Simulation summary

DFT (r2SCAN) gives NiPt₃Si₄ in Pm a calculated E_gap of 0.00 eV.
Experimentally, K2Se2O5 (phase not stated) has a formation enthalpy of -1250 kJ/mol (polycrystal, 298.15 K, solution calorimetry). DFT (r2SCAN) predicts that K₂Se₂O₅ in P1 has an enthalpy of formation of -1.33 eV per atom.
DFT (r2SCAN) gives CrFe5Ir6 in Immm a stiffness coefficient c11 of 359 GPa, a stiffness coefficient c12 of 217 GPa, a stiffness coefficient c13 of 156 GPa, a stiffness coefficient c22 of 341 GPa, a stiffness coefficient c23 of 222 GPa and a stiffness coefficient c33 of 354 GPa.
DFT (r2SCAN) gives Pu₅Os₃ in I4/mcm an average Bader volume of Pu of 20.4 Å^3 and an average Bader volume of Os of 24.4 Å^3.
r2SCAN+U predicts that K₂SrPuBr₆ in P2₁/c has a convex hull distance ΔE_hull of 7 meV atom⁻¹ and a mass per unit volume of 4.03 g/cc.
DFT (PBEsol) gives Al7P4As3 in R3 a C33 of 155.1 GPa, a C44 of 38.00 GPa, an ω_max(Γ) of the simulation cell of 425.3 cm⁻¹, an isotropic Poisson ratio (VRH) of 0.273, an empirical Vickers hardness estimate of 6.490 GPa and a longitudinal sound velocity vl (polycrystalline) of 6.806 km s⁻¹.
DFT (r2SCAN) gives Cu₂InAlSe₄ in I-4 a highest lattice vibrational frequency of 358 cm⁻¹, a frequency of the highest longitudinal optical (LO) mode at the Γ point of 358 cm⁻¹, a mean vibrational frequency of 160 cm⁻¹, a first-moment Debye temperature of 308 K, a maximum phonon gap of 103 cm⁻¹ and a zero-point vibrational energy (ZPVE) of 29.8 meV atom⁻¹.
r2SCAN+U predicts that Zn₂MnSbO₆ in P1 has a square root of the a-axis mean-square displacement of Sb at 298 K of 0.054 Å, a √⟨u_b²⟩ of Sb at 298 K of 0.055 Å, an rms thermal displacement of Sb atoms parallel to c at 298 K of 0.056 Å, a square root of the a-axis mean-square displacement of O at 298 K of 0.074 Å, a √⟨u_b²⟩ of O at 298 K of 0.073 Å and an rms thermal displacement of O atoms parallel to c at 298 K of 0.079 Å.
DFT (r2SCAN) gives Cu₁₅O₁₆ in C2/m an enthalpy of formation of -0.73 eV per atom.
DFT (r2SCAN) predicts that EuY₃ in Imm2 has a Eu–Y nearest-neighbor distance of 3.62 Å and a smallest yttrium–yttrium separation d_min of 3.62 Å.
r2SCAN with HSE06 band edges gives Cu on Ge's site in Cu2GeSe3 in Cc (remark: further charges may be stable) a number of unpaired electrons in the -1 charge state of 2 and a number of unpaired electrons in the -2 charge state of 1.
hybrid DFT (HSE06) predicts that Li₂LaAcSi₂ in P-3m1 has a calculated band gap in the presence of spin-orbit coupling of 0.00 eV.